Computed values

- Rb2PbMgBr6 (P21/c): r²SCAN+rVV10 cell volume per atom 33.2 Å^3/atom
- Zr2Hf2O (P-3m1): r²SCAN+rVV10 cell volume per atom 18.6 Å^3/atom
- AgPdLi2 (Fm-3m): r2SCAN cell volume per atom 14.0 Å^3/atom
- LiAgSr2Te2F2 (P-4m2): PBEsol cell volume per atom 21.7 Å^3/atom